[PBE+U] FeI2 in P-3m1: formation energy = -0.40 eV/atom [experiment: formation enthalpy = -0.3904 eV/atom (298 K)]
[r²SCAN+rVV10] C2H16N4O18P2U2 in P-1, triclinic: formation energy = -1.28 eV/atom
[PBEsol] Ga4BP4Sb in R3m, rhombohedral: formation energy = -0.09 eV/atom
[r²SCAN+rVV10] Hf3TiS8 in R-3m: formation energy = -1.71 eV/atom
[LDA] HfMoNb in P3m1, trigonal (remark: doubtful: it includes the strain energy of another functional's geometry): formation energy = -0.02 eV/atom
[r2SCAN] Co2UN2 in P4mm, tetragonal: formation energy = -0.76 eV/atom
[r²SCAN+rVV10] Y3As2 in Pnma: formation energy = -1.41 eV/atom
[r²SCAN+rVV10] ordered Ba0.75Sr0.25O2 in P2/c, monoclinic: formation energy = -2.16 eV/atom
[r2SCAN] L11 NiCu in R-3m, rhombohedral: formation energy = 0.04 eV/atom
[r2SCAN] Ag3Au5 in P-1, triclinic: formation energy = -0.06 eV/atom
[r2SCAN] HfTaSn in P4/nmm: formation energy = -0.26 eV/atom
[r2SCAN] Ba2Ag3Ga5 in P-4m2, tetragonal: formation energy = -0.36 eV/atom
[r²SCAN+rVV10] Rb2PuBr4Cl2 in C2/m, monoclinic: formation energy = -1.99 eV/atom
[r2SCAN] Nb2Co4Zn3 in C2/m, monoclinic: formation energy = -0.12 eV/atom
[r2SCAN] Pt2Ag in P-3m1, trigonal: formation energy = -0.02 eV/atom
[r2SCAN] CuNb2O6 in C2/m: formation energy = -2.37 eV/atom